Computed values

Within r2SCAN+rVV10, RbUO3I (P21/m, monoclinic) is found to have an electron occupation of the 4p subshell per rubidium atom of 6.0, an occupied Rb 4p band centre relative to the VBM of -9.47 eV, an electron occupation of the 6d subshell per uranium atom of 1.8, an occupied U 6d band centre relative to the VBM of -3.91 eV, an electron occupation of the 5f subshell per uranium atom of 2.6 and an occupied U 5f band centre relative to the VBM of -2.48 eV.
Within r2SCAN meta-GGA, olivine cadmium orthogermanate is found to have an electron occupation of the 4d subshell per cadmium atom of 9.9, an occupied Cd 4d band centre relative to the VBM of -6.15 eV, an electron occupation of the 4s subshell per germanium atom of 0.5, an occupied Ge 4s band centre relative to the VBM of -6.68 eV, an electron occupation of the 4p subshell per germanium atom of 1.0 and an occupied Ge 4p band centre relative to the VBM of -3.74 eV.
Within r2SCAN meta-GGA, Ca12Ag6Ga intermetallic (Im-3, cubic) is found to have an electron occupation of the 4d subshell per silver atom of 9.9, an Ag 4d-band center vs. EF (occupied states) of -5.12 eV, an electron occupation of the 4s subshell per gallium atom of 1.7, a Ga 4s-band center vs. EF (occupied states) of -5.41 eV, an electron occupation of the 4p subshell per gallium atom of 3.7 and a Ga 4p-band center vs. EF (occupied states) of -0.98 eV.
MgAuZn2 (I-4m2) was studied in r2SCAN meta-GGA, where its electron occupation of the 5d subshell per gold atom equals 9.8, its Au 5d-band center vs. EF (occupied states) equals -5.41 eV, its electron occupation of the 3d subshell per zinc atom equals 10 and its Zn 3d-band center vs. EF (occupied states) equals -7.93 eV.
lithium cobalt fluoride (Li5CoF8) (Cmmm, orthorhombic) was studied in r2SCAN+U, where its electron occupation of the 3d subshell per cobalt atom equals 7.0, its occupied Co 3d band centre relative to the VBM equals -1.67 eV, its electron occupation of the 2p subshell per fluorine atom equals 5.7 and its occupied F 2p band centre relative to the VBM equals -2.48 eV.
Within r2SCAN+U+rVV10, mercury vanadium bromide (HgVBr2) (P2/c, monoclinic) is found to have an electron occupation of the 5d subshell per mercury atom of 10, an occupied Hg 5d band centre relative to the VBM of -4.81 eV, an electron occupation of the 3d subshell per vanadium atom of 3.7, an occupied V 3d band centre relative to the VBM of -1.32 eV, an electron occupation of the 4p subshell per bromine atom of 5.4 and an occupied Br 4p band centre relative to the VBM of -3.80 eV.
cesium gold selenide (CsAuSe3) (C2/c, monoclinic) was studied in r2SCAN+rVV10, where its electron occupation of the 5p subshell per cesium atom equals 6.0, its occupied Cs 5p band centre relative to the VBM equals -8.29 eV, its electron occupation of the 5d subshell per gold atom equals 9.6, its occupied Au 5d band centre relative to the VBM equals -3.37 eV, its electron occupation of the 4p subshell per selenium atom equals 4.4 and its occupied Se 4p band centre relative to the VBM equals -2.77 eV.
Within r2SCAN meta-GGA, K2C2O4·H2O (C2/c, monoclinic) is found to have an electron occupation of the 2p subshell per oxygen atom of 4.8 and an occupied O 2p band centre relative to the VBM of -3.07 eV.
Co3Ga (Pmmn) was studied in r2SCAN meta-GGA, where its electron occupation of the 3d subshell per cobalt atom equals 7.8, its Co 3d-band center vs. EF (occupied states) equals -2.72 eV, its electron occupation of the 4s subshell per gallium atom equals 1.3, its Ga 4s-band center vs. EF (occupied states) equals -7.99 eV, its electron occupation of the 4p subshell per gallium atom equals 2.8 and its Ga 4p-band center vs. EF (occupied states) equals -4.29 eV.
Within r2SCAN+rVV10, rubidium potassium neptunium sulfide (Rb2K3NpS6) (C2/m, monoclinic) is found to have an electron occupation of the 4p subshell per rubidium atom of 6.0, an occupied Rb 4p band centre relative to the VBM of -9.87 eV, an electron occupation of the 3p subshell per potassium atom of 6.0, an occupied K 3p band centre relative to the VBM of -13.11 eV, an electron occupation of the 6d subshell per neptunium atom of 3.0 and an electron occupation of the 5f subshell per neptunium atom of 3.9.
SrAg2AsS4 (I222, orthorhombic) was studied in r2SCAN meta-GGA, where its electron occupation of the 4d subshell per silver atom equals 9.8, its Ag 4d-band center vs. EF (occupied states) equals -4.36 eV, its electron occupation of the 4s subshell per arsenic atom equals 1.7, its As 4s-band center vs. EF (occupied states) equals -12.06 eV, its electron occupation of the 4p subshell per arsenic atom equals 2.6 and its electron occupation of the 3p subshell per sulfur atom equals 4.8.
Fr2LiGdAt6 (Fm-3m) was studied in r2SCAN+rVV10, where its electron occupation of the 5d subshell per gadolinium atom equals 1.9, its occupied Gd 5d band centre relative to the VBM equals -2.27 eV, its electron occupation of the 4f subshell per gadolinium atom equals 7.1, its occupied Gd 4f band centre relative to the VBM equals -4.94 eV, its electron occupation of the 6p subshell per astatine atom equals 5.5 and its occupied At 6p band centre relative to the VBM equals -1.37 eV.
Within r2SCAN meta-GGA, Cd4Be3Si3O12Te (P-43n, cubic) is found to have an electron occupation of the 4d subshell per cadmium atom of 9.9, an occupied Cd 4d band centre relative to the VBM of -6.38 eV, an electron occupation of the 3p subshell per silicon atom of 0.9, an occupied Si 3p band centre relative to the VBM of -4.00 eV, an electron occupation of the 2p subshell per oxygen atom of 5.2 and an occupied O 2p band centre relative to the VBM of -2.56 eV.
C18H30Cl2O2P2PtS2 (P-1, triclinic) was studied in r2SCAN+rVV10, where its electron occupation of the 3p subshell per phosphorus atom equals 2.3, its occupied P 3p band centre relative to the VBM equals -4.88 eV, its electron occupation of the 2p subshell per oxygen atom equals 4.8, its occupied O 2p band centre relative to the VBM equals -4.95 eV, its electron occupation of the 3p subshell per sulfur atom equals 3.8 and its occupied S 3p band centre relative to the VBM equals -3.25 eV.
ZrWCr intermetallic (Imma, orthorhombic) was studied in r2SCAN meta-GGA, where its electron occupation of the 4d subshell per zirconium atom equals 3.0, its Zr 4d-band center vs. EF (occupied states) equals -1.68 eV, its electron occupation of the 5d subshell per tungsten atom equals 5.0, its W 5d-band center vs. EF (occupied states) equals -2.17 eV, its electron occupation of the 3d subshell per chromium atom equals 5.1 and its Cr 3d-band center vs. EF (occupied states) equals -1.79 eV.
ordered AuIn0.5Al0.5Te2 (I-4, tetragonal) was studied in r2SCAN+rVV10, where its electron occupation of the 5d subshell per gold atom equals 9.8, its occupied Au 5d band centre relative to the VBM equals -3.88 eV, its electron occupation of the 5s subshell per indium atom equals 1.2, its occupied In 5s band centre relative to the VBM equals -6.42 eV, its electron occupation of the 5p subshell per indium atom equals 1.7 and its electron occupation of the 3p subshell per aluminum atom equals 1.8.
barium ruthenium tungsten oxide (Ba4Ru2WO12) (R3m, rhombohedral) was studied in r2SCAN meta-GGA, where its electron occupation of the 5p subshell per barium atom equals 5.9, its occupied Ba 5p band centre relative to the VBM equals -11.30 eV, its electron occupation of the 4d subshell per ruthenium atom equals 5.6, its occupied Ru 4d band centre relative to the VBM equals -4.43 eV, its electron occupation of the 5d subshell per tungsten atom equals 3.1 and its occupied W 5d band centre relative to the VBM equals -5.16 eV.
Cs4FeSbCl12 (P4/mmm, tetragonal) was studied in r2SCAN+U+rVV10, where its electron occupation of the 5p subshell per antimony atom equals 2.2, its electron occupation of the 3p subshell per chlorine atom equals 5.5 and its occupied Cl 3p band centre relative to the VBM equals -1.99 eV.
Within r2SCAN meta-GGA, Sc2AlSi2 (P4/mbm) is found to have an electron occupation of the 3d subshell per scandium atom of 2.0, a Sc 3d-band center vs. EF (occupied states) of -2.32 eV, an electron occupation of the 3p subshell per aluminum atom of 2.3, an Al 3p-band center vs. EF (occupied states) of -4.07 eV, an electron occupation of the 3p subshell per silicon atom of 3.1 and a Si 3p-band center vs. EF (occupied states) of -3.71 eV.
Within r2SCAN meta-GGA, SrGe2B2O8 (Pnma, orthorhombic) is found to have an electron occupation of the 2p subshell per oxygen atom of 5.0 and an occupied O 2p band centre relative to the VBM of -2.66 eV.
Within r2SCAN meta-GGA, TiTaNb4 intermetallic (C2/m, monoclinic) is found to have an electron occupation of the 3d subshell per titanium atom of 2.8, a Ti 3d-band center vs. EF (occupied states) of -1.18 eV, an electron occupation of the 5d subshell per tantalum atom of 3.9, a Ta 5d-band center vs. EF (occupied states) of -1.69 eV, an electron occupation of the 4d subshell per niobium atom of 4.3 and a Nb 4d-band center vs. EF (occupied states) of -1.65 eV.
Zr6IrZn5 (Cmmm) was studied in r2SCAN meta-GGA, where its electron occupation of the 4d subshell per zirconium atom equals 3.4, its Zr 4d-band center vs. EF (occupied states) equals -2.23 eV, its electron occupation of the 5d subshell per iridium atom equals 7.9, its Ir 5d-band center vs. EF (occupied states) equals -3.61 eV, its electron occupation of the 3d subshell per zinc atom equals 9.9 and its Zn 3d-band center vs. EF (occupied states) equals -7.64 eV.
Sc6Ni5Ga intermetallic (Cmmm, orthorhombic) was studied in r2SCAN meta-GGA, where its electron occupation of the 3d subshell per scandium atom equals 1.9, its Sc 3d-band center vs. EF (occupied states) equals -2.11 eV, its electron occupation of the 3d subshell per nickel atom equals 8.9, its Ni 3d-band center vs. EF (occupied states) equals -2.04 eV, its electron occupation of the 4s subshell per gallium atom equals 1.3 and its Ga 4s-band center vs. EF (occupied states) equals -6.83 eV.
Within r2SCAN meta-GGA, titanium tantalum ruthenium boride (TiTa2Ru5B2) (P4/mbm, tetragonal) is found to have an electron occupation of the 3d subshell per titanium atom of 2.8, a Ti 3d-band center vs. EF (occupied states) of -2.51 eV, an electron occupation of the 5d subshell per tantalum atom of 3.7, a Ta 5d-band center vs. EF (occupied states) of -2.99 eV, an electron occupation of the 4d subshell per ruthenium atom of 7.3 and a Ru 4d-band center vs. EF (occupied states) of -3.11 eV.